Calculated properties

Task: estimate the r2SCAN+rVV10 result for Rb₃Ce₂ScSe₆ [C2/m].
Answer: total magnetic moment 0.00 μB/formula unit

Task: estimate the DFT (r2SCAN) result for Nb₄CrSi₃ [I4/mcm].
Answer: total magnetic moment 0.00 μB/formula unit

Task: estimate the DFT (r2SCAN) result for CuMo₃S₃ [P6₃/mmc].
Answer: total magnetic moment 0.00 μB/formula unit

Q: What does r2SCAN+SOC give for iron pernitride [Pnnm]?
A: The total magnetic moment is 0.00 μB/formula unit.